{"formula": "AgFeBr4", "sg": "P-42c", "xc": "r2SCAN+U+rVV10", "volume [Å³ per atom]": 31}
{"formula": "PdNi2InSb (palladium nickel indium antimonide)", "sg": "#156", "case": "external pressure of 5 GPa", "xc": "DFT (PBEsol)", "volume [Å³ per atom]": 16}